Computed values

We ran HSE06 on ordered Mo1.5W0.5N (space group Pmm2, No. 25) and found that its unit-cell volume (6 atoms) is 70.53 Å³. We ran EAM (force field) on Cu5Co7 (space group P3m1, No. 156) and found that its conventional cell volume (12 atoms) is 137.4 Å³. When Y2ZrN3 (space group I4/mmm, No. 139) is calculated with r²SCAN, the unit-cell volume (Z = 2) is 163.8 Å³ and the volume per atom is 13.65 Å³. When Au2GeS3 (space group Imm2, No. 44) is calculated with MS-PBEl (remark: doubtful: it relaxed to a cell whose proportions differ from the given one's by over 8%), the unit-cell volume (Z = 2) is 287.6 Å³. When Sn3Pb5S2Se4Te2 (space group I4/mmm, No. 139) is calculated with PET-MAD-S 1.6 (machine-learned potential), the cell volume V (32 atoms) is 947.2 Å³. We ran r²SCAN on Nb10V14GaSn7H2 (space group Cmmm, No. 65) and found that its unit cell volume (68 atoms) is 1097 Å³. We ran HSE06 on L21 Mn2VAl and found that its volume of the unit cell is 242.6 Å³ and its number of formula units Z is 4. When BaCuSn2 (space group R-3m, No. 166) is calculated with PBEsol, the cell volume V (hexagonal axes) is 324.6 Å³, the number of formula units Z is 3 and the volume per atom is 27.05 Å³. We ran PET-OMat-S (machine-learned potential) on PdPtZn10 (space group C2/m, No. 12) and found that its unit cell volume (Z = 2) is 350.1 Å³. When Co4Zn4Sn2SiGe (space group Imm2) is calculated with MACE-MPA-0 (machine-learned potential), the conventional cell volume is 377.4 Å³ and the number of atoms in the cell is 24. When MnPt2Al (space group Cmmm, No. 65) is calculated with r²SCAN (remark: not the ground state), the volume of the unit cell is 116.8 Å³ and the number of formula units Z is 2. When CaLaRhNi (space group Amm2, No. 38) is calculated with HSE06, the cell volume V is 181.0 Å³, the number of atoms in the cell is 8 and the volume per atom is 22.62 Å³. When hexagonal molybdenum ditelluride is calculated with rVV10, the unit cell volume (Z = 2) is 159.5 Å³. When NaTiTaO5 (space group C2/c, No. 15) is calculated with r²SCAN+U, the unit-cell volume (32 atoms) is 431.7 Å³. When Pt2NiGe (space group Fmmm, No. 69) is calculated with r²SCAN, the volume of the conventional unit cell is 443.8 Å³ and the number of atoms in the cell is 32. When Sr2CoO3F (space group I4mm, No. 107) is calculated with r²SCAN+rVV10, the unit cell volume is 188.9 Å³, the number of formula units Z is 2 and the volume per atom is 13.49 Å³. When AuVO4 (space group C2/c, No. 15) is calculated with r²SCAN, the unit cell volume is 372.5 Å³ and the number of atoms in the cell is 24. When NbSi2 (space group P6/mmm) is calculated with PET-OMat-S (machine-learned potential), the conventional cell volume (Z = 1) is 44.57 Å³. When low clinoenstatite magnesium metasilicate is calculated with PBEsol, the volume of the conventional unit cell is 417.1 Å³ and the number of atoms in the cell is 40. We ran TM on Hg5SeTe4 (space group I-4, No. 82) and found that its conventional cell volume is 671.1 Å³, its number of formula units Z is 2 and its volume per atom is 33.56 Å³. When Zr2Ge (space group I4/mcm, No. 140) is calculated with PET-MAD-S 1.6 (machine-learned potential), the conventional cell volume is 242.2 Å³ and the number of atoms in the cell is 12. When Sc2WC2 (space group P-3m1, No. 164) is calculated with r²SCAN, the cell volume is 69.05 Å³ and the number of formula units Z is 1. When Li6Ca5In4Br20 (space group P-3) is calculated with r²SCAN+rVV10, the unit-cell volume is 1069 Å³ and the number of formula units Z is 1. We ran PBEsol on Y2LuAlO (space group P4/mmm) and found that its cell volume is 99.62 Å³, its number of formula units Z is 1 and its volume per atom is 19.92 Å³. We ran r²SCAN on Pd12Cu6Al (space group R-3) and found that its unit cell volume (hexagonal axes) is 789.4 Å³ and its number of formula units Z is 3. When Gd2W4O15 (space group P21/c) is calculated with r²SCAN+rVV10, the conventional cell volume is 669.5 Å³ and the number of atoms in the cell is 42. When Rb2LiAsS4 (space group Fddd) is calculated with r²SCAN+rVV10, the conventional cell volume (Z = 8) is 1784 Å³. When ZnGa2GeN4 (space group I-42m) is calculated with r²SCAN, the volume of the unit cell is 182.3 Å³, the number of atoms in the cell is 16 and the volume per atom is 11.40 Å³. We ran r²SCAN on TiTa15Pt16Ga16 (space group I-43m) and found that its unit cell volume is 1742 Å³ and its number of atoms in the cell is 96. We ran BEEF-vdW on Rb3SbTe4 (space group I-43m, No. 217) and found that its unit-cell volume (16 atoms) is 731.5 Å³. We ran rSCAN on Nb4VC2N3 (space group P-6m2, No. 187) and found that its unit cell volume (Z = 1) is 108.2 Å³. We ran r²SCAN on CoIr3Ni2Si3 (space group P3m1) and found that its volume of the unit cell (9 atoms) is 123.0 Å³ and its volume per atom is 13.67 Å³.